Na4GeO4 [P-1] by r²SCAN → unit-cell volume 241.7 Å³, number of atoms in the cell 18
Cu3NiAl6 [Amm2, no. 38] by MACE-MPA-0 (machine-learned potential) → unit-cell volume (Z = 2) 275.6 Å³
Lu6CuSn2 [P-62m, no. 189] by r2SCAN+rVV10 → unit-cell volume (Z = 1) 225.1 Å³
β-Li2SO4 [P21/c] by MACE-MPA-0 (machine-learned potential) → unit-cell volume 348.4 Å³, number of formula units Z 4, volume per atom 12.44 Å³
CoNiSi2 [P21/m, no. 11] by PET-OMat-S (machine-learned potential) → unit-cell volume 91.31 Å³, number of formula units Z 2
Sb2SiSe5 [C2/m, no. 12] by HSE06+D3 → unit-cell volume (32 atoms) 824.6 Å³
Ta4CoIr3Ge4 [Pm, no. 6] by r²SCAN → unit-cell volume 181.1 Å³, number of atoms in the cell 12, volume per atom 15.09 Å³
Ni2OSBr2 [Pmm2, no. 25] by LDA → unit-cell volume (Z = 1) 104.1 Å³